Calculated properties

Task: estimate the r2SCAN+rVV10 result for C14H14ClNO4 (Cc, monoclinic).
Answer: 2p orbital population per C atom (occupied states) 2.6, occupied C 2p band center relative to the valence band maximum -5.40 eV, 1s orbital population per H atom (occupied states) 0.7, occupied H 1s band center relative to the valence band maximum -5.89 eV, 2p orbital population per O atom (occupied states) 4.3 and occupied O 2p band center relative to the valence band maximum -4.41 eV

Q: What does DFT (r2SCAN) give for a neutral Fe vacancy in FeRh4CuIn2 (P4/mmm) (Fe-rich) (remark: ends as Rh on Fe's site beside a vacancy of Rh)?
A: The E_form is 1.9 eV.

Q: What does DFT (r2SCAN) give for a Hf2CaN3(131) slab (C2/m, monoclinic)?
A: The vacuum work function is 1.7 eV.

Q: What does DFT (r2SCAN) give for PtZr (Pmma, orthorhombic) (on the lattice of TiPt)?
A: The lowest zone-center optical phonon frequency (negative if imaginary) is 77.70 cm⁻¹.